{"formula": "tetragonal Cu4TiSe4", "sg": "I-42m", "xc": "r²SCAN", "electron density of states mass [m_e]": 2.9, "effective density of conduction states at 300 K [per cm³]": 1.2e+20, "distance to the next conduction band [eV]": 0.05, "hole mass [m_e]": 1.8, "hole density of states mass [m_e]": 4.6, "effective density of valence states at 300 K [per cm³]": 2.5e+20}
{"formula": "tetragonal GaGeV8S16", "sg": "P-4m2", "xc": "r²SCAN", "electron density of states mass [m_e]": 2.8, "effective density of conduction states at 300 K [per cm³]": 1.2e+20, "distance to the next conduction band of its spin [eV]": 0.03, "distance to the conduction bottom of the other spin [eV]": 0.10, "hole mass [m_e]": 4.8, "hole density of states mass [m_e]": 2.7}